Calculated properties

Calculations on brownmillerite-type Ca2Al2O5 with HSE06 hybrid DFT yield an electronic contribution to the dielectric constant of 3.10, a refraction index of 1.76, a Δn of 0.010, a normal-incidence reflectance below the band gap of 0.076 and an electronic polarizability of 9.98 Å³ per formula unit. With HSEsol, we obtain for chalcopyrite CdSiAs2 in I-42d an electronic contribution to the dielectric constant of 10.7. Experimentally, it has an electronic permittivity of 11.6 (in the basal plane). Calculations on MgRuF6 in R-3 with r2SCAN and HSE06 yield an electronic contribution to the dielectric constant of 2.39, an ε_ionic of 2.61, a refraction index of 1.54, a Δn of 0.012, a normal-incidence reflectance below the band gap of 0.046 and an electronic polarizability of 7.56 Å³ per formula unit. With r2SCAN and HSE06, we obtain for Li2EuGeS4 in I-42m an electronic contribution to the dielectric constant of 4.82, an ε_ionic of 4.57, a refraction index of 2.19, a Δn of 0.006, a normal-incidence reflectance below the band gap of 0.140 and an electronic polarizability of 22.0 Å³ per formula unit. Calculations on BaSr3O4 in Cmmm, No. 65 with r2SCAN meta-GGA yield an electronic contribution to the dielectric constant of 3.63, an ε_ionic of 20.2, a refraction index of 1.91, a Δn of 0.001, a normal-incidence reflectance below the band gap of 0.097 and an electronic polarizability of 16.2 Å³ per formula unit. Calculations on AgNi2GaF8 in Cmmm, No. 65 with r2SCAN+U and HSE06 yield an electronic contribution to the dielectric constant of 2.43, an ε_ionic of 5.07, a refraction index of 1.56, a Δn of 0.043, a normal-incidence reflectance below the band gap of 0.048 and an electronic polarizability of 11.3 Å³ per formula unit. With r2SCAN meta-GGA, we obtain for BaMgZn2F8 in P-1, No. 2 an electronic contribution to the dielectric constant of 2.20, an ε_ionic of 5.26, a refraction index of 1.48, a Δn of 0.058, a normal-incidence reflectance below the band gap of 0.038 and an electronic polarizability of 11.6 Å³ per formula unit. With HSE06 hybrid DFT, we obtain for GaTaO4 in C2/m, No. 12 an electronic contribution to the dielectric constant of 3.75, a refraction index of 1.94, a Δn of 0.066, a normal-incidence reflectance below the band gap of 0.102 and an electronic polarizability of 8.51 Å³ per formula unit. With r2SCAN meta-GGA, we obtain for BaPdO3 in P63cm an electronic contribution to the dielectric constant of 5.36, an ε_ionic of 8.95, a refraction index of 2.31, a Δn of 0.721, a normal-incidence reflectance below the band gap of 0.157 and an electronic polarizability of 10.6 Å³ per formula unit. With r2SCAN meta-GGA, we obtain for NdPO4 in P21/c an electronic contribution to the dielectric constant of 3.31, an ε_ionic of 7.49, a refraction index of 1.82, a Δn of 0.069, a normal-incidence reflectance below the band gap of 0.084 and an electronic polarizability of 7.65 Å³ per formula unit. Experiment gives it a refractive index of 1.793 (monazite, at 589 nm, least principal value, natural mineral). Calculations on Zn2VN3 in Cmc21, No. 36 with HSE06 hybrid DFT yield an electronic contribution to the dielectric constant of 7.09, a refraction index of 2.66, a Δn of 0.116, a normal-incidence reflectance below the band gap of 0.206 and an electronic polarizability of 11.0 Å³ per formula unit. Calculations on Mg2CoV2O8 in Cmce, No. 64 with HSE06 hybrid DFT yield an electronic contribution to the dielectric constant of 3.87, a refraction index of 1.97, a Δn of 0.098, a normal-incidence reflectance below the band gap of 0.106 and an electronic polarizability of 16.7 Å³ per formula unit. With r2SCAN+U and HSE06, we obtain for tapiolite FeTa2O6 an electronic contribution to the dielectric constant of 4.86, an ε_ionic of 27.3, a refraction index of 2.21, a Δn of 0.096, a normal-incidence reflectance below the band gap of 0.141 and an electronic polarizability of 14.1 Å³ per formula unit. Experimentally, FeTa2O6 (P42/mnm) has a refractive index of 2.27 (tapiolite, at 671 nm). With r2SCAN and PBEsol+U, we obtain for CrPTe in P213 an electronic contribution to the dielectric constant of 20.2, an ε_ionic of 0.62, a refraction index of 4.49, a Δn of 0.000, a normal-incidence reflectance below the band gap of 0.404 and an electronic polarizability of 12.6 Å³ per formula unit. With r2SCAN and r2SCAN+rVV10, we obtain for Mg(NO3)2·2H2O in P21/c an electronic contribution to the dielectric constant of 2.36, an ε_ionic of 2.50, a refraction index of 1.53, a Δn of 0.163, a normal-incidence reflectance below the band gap of 0.045 and an electronic polarizability of 10.5 Å³ per formula unit. Calculations on ZnMnO2 in Pna21, No. 33 with HSE06 hybrid DFT yield an electronic contribution to the dielectric constant of 3.84, a refraction index of 1.96, a Δn of 0.016, a normal-incidence reflectance below the band gap of 0.105 and an electronic polarizability of 5.84 Å³ per formula unit. With r2SCAN meta-GGA, we obtain for Mg2SiO4 in Fd-3m, No. 227 an electronic contribution to the dielectric constant of 2.90, an ε_ionic of 4.64, a refraction index of 1.70, a Δn of 0.000, a normal-incidence reflectance below the band gap of 0.068 and an electronic polarizability of 6.06 Å³ per formula unit. In experiments on Mg2SiO4 (forsterite), the refractive index is 1.67 (at 589 nm, single value for birefringent crystal). In experiments on Mg2SiO4 (forsterite, Pnma), the size of the birefringence is 0.035 (at 589 nm). Calculations on MgSiTeO6 in P-31c, No. 163 with r2SCAN meta-GGA yield an electronic contribution to the dielectric constant of 3.32, an ε_ionic of 5.88, a refraction index of 1.82, a Δn of 0.185, a normal-incidence reflectance below the band gap of 0.085 and an electronic polarizability of 9.60 Å³ per formula unit. With HSE06, on the structure from r2SCAN+U, we obtain for NbV2O6 in P1 an electronic contribution to the dielectric constant of 5.35. With r2SCAN meta-GGA, we obtain for kyawthuite (BiSbO4) in C2/c, No. 15 an electronic contribution to the dielectric constant of 4.95, an ε_ionic of 14.9, a refraction index of 2.23, a Δn of 0.112, a normal-incidence reflectance below the band gap of 0.144 and an electronic polarizability of 10.7 Å³ per formula unit. Calculations on LiUO2(PO4)·4H2O in P4/n, No. 85 with r2SCAN and r2SCAN+rVV10 yield an electronic contribution to the dielectric constant of 2.59, an ε_ionic of 3.55, a refraction index of 1.61, a Δn of 0.083, a normal-incidence reflectance below the band gap of 0.054 and an electronic polarizability of 17.5 Å³ per formula unit. With HSE06 hybrid DFT, we obtain for Na3Sc2(BO3)3 in R-3c, No. 167 an electronic contribution to the dielectric constant of 2.65, a refraction index of 1.63, a Δn of 0.037, a normal-incidence reflectance below the band gap of 0.057 and an electronic polarizability of 18.0 Å³ per formula unit. With r2SCAN and r2SCAN+rVV10, we obtain for Cd(H2PO2)2 in C2/c, No. 15 an electronic contribution to the dielectric constant of 2.75, an ε_ionic of 2.93, a refraction index of 1.66, a Δn of 0.046, a normal-incidence reflectance below the band gap of 0.061 and an electronic polarizability of 11.3 Å³ per formula unit. With r2SCAN meta-GGA, we obtain for alpha-quartz-type GaAsO4 in P3121, No. 152 an electronic contribution to the dielectric constant of 2.91, an ε_ionic of 3.08, a refraction index of 1.71, a Δn of 0.028, a normal-incidence reflectance below the band gap of 0.068 and an electronic polarizability of 7.68 Å³ per formula unit.